Simulation summary

At the r²SCAN level, CoPbRhTi (F-43m) (remark: not the ground state) shows a unit cell volume (16 atoms) of 251.7 Å³.
At the r²SCAN level, Cu6In6Sc (Immm) shows a unit cell volume of 442.5 Å³, a number of atoms in the cell of 26 and a volume per atom of 17.02 Å³.
According to PET-OMAD-S (machine-learned potential), SrPbSiGeO6 (Pmmm) has a unit cell volume (10 atoms) of 105.4 Å³.
According to r²SCAN, N14Zr13 (C2/m) has a unit cell volume of 712.3 Å³ and a number of formula units Z of 2.
At the TPSS level, Cs2H4Zn (I4/mmm) shows a unit cell volume (Z = 2) of 262.2 Å³.
At the MACE-MPA-0+D3(BJ) (machine-learned potential) level, Mo2S3Se (Pmc21) shows a unit cell volume of 219.6 Å³ and a number of formula units Z of 2.
At the HSE06+D3 level, Mg2Ga2S2Se3 (P-3m1) shows a unit cell volume of 198.5 Å³ and a number of atoms in the cell of 9.
At the GGA-PBE level, Cs6Pr4Te9 (P2/m) shows a unit cell volume of 892.8 Å³ and a number of atoms in the cell of 19.
At the SevenNet-0 (machine-learned potential) level, CaAuF5 (P-1) shows a unit cell volume (7 atoms) of 132.4 Å³.
According to r²SCAN, Co3GeSe5 (P2/m) has a unit cell volume (Z = 2) of 300.2 Å³.
At the r²SCAN+D4 level, AgTe4ThY (P31m) shows a unit cell volume (21 atoms) of 741.7 Å³.
According to r²SCAN, Ag2HgSiSTe3 (Cm) has a unit cell volume of 470.2 Å³, a number of formula units Z of 2 and a volume per atom of 29.39 Å³.